Simulation summary

B19 TiPt in Pmma | SG4 | unit cell volume (4 atoms): 60.36 Å³ | volume per atom: 15.09 Å³
RuAlSb in Cmce | r2SCAN+rVV10 | volume of the conventional unit cell: 881.8 Å³ | number of formula units Z: 16
Nb6CN5 in R32 | PBEsol | unit cell volume (hexagonal axes, Z = 3): 386.4 Å³ | volume per atom: 10.73 Å³
Y5P4S in I4/m | SevenNet-0 (machine-learned potential) | unit-cell volume: 451.7 Å³ | number of atoms in the cell: 20
CaCuSi in P63/mmc | r2SCAN | unit cell volume: 120.5 Å³ | number of formula units Z: 2
TaRuNiPt in Pmmm | BEEF-vdW | cell volume V (Z = 1): 58.01 Å³ | volume per atom: 14.50 Å³
zhangpeishanite (BaFCl) | PET-OMAD-S+D3(BJ) (machine-learned potential) | unit cell volume (6 atoms): 131.7 Å³
MgAlGeN3 in Pna21 | r2SCAN | unit-cell volume: 540.5 Å³ | number of formula units Z: 8 | volume per atom: 11.26 Å³